monoclinic AgAu3Pd6Sn2 [Cm]
functional: PET-MAD-S 1.6 (machine-learned potential)
lowest q = 0 optical phonon frequency ν_opt (minus sign if imaginary): 54.11 cm⁻¹

rhombohedral Al12Ba7O25 [R3m]
functional: hybrid DFT (HSE06)
net magnetic moment μ: 0.00 μB/atom